Calculated properties

Within vdW-DF-cx, PtRh (R-3m) is found to have a cell volume V (hexagonal axes, 6 atoms) of 86.60 Å³.

Within rev-vdW-DF2, Cd2SeTe (P4/nmm) (remark: doubtful: two programs disagree under rev-vdW-DF2) is found to have a volume of the conventional unit cell (8 atoms) of 203.9 Å³.

Within r2SCAN meta-GGA, monoclinic HfPd (P2_1/m) is found to have a unit cell volume (4 atoms) of 73.92 Å³ and a volume per atom of 18.48 Å³.

Within DFT (PBEsol), tetragonal Bi2PdO4 (P4/ncc) is found to have a cell volume V (Z = 4) of 432.9 Å³ and a volume per atom of 15.46 Å³.

tetragonal Hf2GaSb3 (P-4m2) was studied in HSE06 hybrid DFT, where its volume of the unit cell (6 atoms) equals 131.9 Å³ and its volume per atom equals 21.99 Å³.

Within r²SCAN+rVV10, trigonal AgIrP2Se6 (P-31c) is found to have a unit cell volume (20 atoms) of 463.0 Å³.

Within MACE-MPA-0 (machine-learned potential), tetragonal ordered GeHf0.5Zr0.5O3 (P4/mmm) is found to have a volume of the conventional unit cell of 141.2 Å³, a number of atoms in the cell of 10 and a volume per atom of 14.12 Å³.

cubic Cs3Bi (tricesium bismuthide) (Fm-3m) was studied in PET-MAD-S 1.6+D3(BJ) (machine-learned potential), where its cell volume V (Z = 4) equals 780.8 Å³.

Within r2SCAN meta-GGA, trigonal SrTiTeO6 (P-31c) is found to have a unit cell volume (Z = 2) of 250.6 Å³.

In3AlP3As (P3m1) was studied in DFT (PBEsol), where its unit cell volume equals 197.9 Å³ and its number of formula units Z equals 1.

Within r2SCAN meta-GGA, Mo3Al2C (P4132) is found to have a volume of the conventional unit cell (Z = 4) of 321.8 Å³.

Within r2SCAN meta-GGA, orthorhombic V3Ru7 (Immm) is found to have a volume of the unit cell (20 atoms) of 269.0 Å³.

Within HSE06 hybrid DFT, rhombohedral NaBiZr2O6 (R3) is found to have a volume of the unit cell (hexagonal axes) of 409.2 Å³, a number of atoms in the cell of 30 and a volume per atom of 13.64 Å³.

Within r²SCAN+rVV10, tetragonal Cd2HgS2Te (I-4m2) is found to have a unit-cell volume of 337.9 Å³ and a number of formula units Z of 2.

tetragonal Ca3BeN2O (P4/mmm) was studied in DFT (PBEsol), where its cell volume (7 atoms) equals 98.07 Å³.

orthorhombic B4BiAsSb2 (Amm2) was studied in MACE-MPA-0 (machine-learned potential), where its cell volume equals 285.3 Å³ and its number of formula units Z equals 2.